Lu3ZrN4 (space group Pm-3m) | PET-OMAD-S (machine-learned potential) | volume of the conventional unit cell (8 atoms) 98.87 Å³
Na2ZrSb2Se6 (space group C2/m) | r2SCAN+rVV10 | unit cell volume (22 atoms) 580.4 Å³
Li4IBr3 (space group Pm-3m) | PET-OMAD-S (machine-learned potential) | unit-cell volume 171.6 Å³ | number of formula units Z 1 | volume per atom 21.45 Å³
SrPbSbI (space group R3m) | rev-vdW-DF2 | unit cell volume (hexagonal axes) 458.2 Å³ | number of atoms in the cell 12
BiCu3O4 (space group Ibam) | r2SCAN+rVV10 | unit cell volume (32 atoms) 429.8 Å³ | volume per atom 13.43 Å³
MnRuSn4 (space group I422) | SevenNet-0 (machine-learned potential) | unit-cell volume (12 atoms) 245.1 Å³
rhombohedral Sb (space group R-3m) | DFT-PBEsol | cell volume V (hexagonal axes, 6 atoms) 179.3 Å³
InHgBi2As2 (space group Pm) | PET-OMat-S (machine-learned potential) | unit cell volume 171.4 Å³ | number of atoms in the cell 6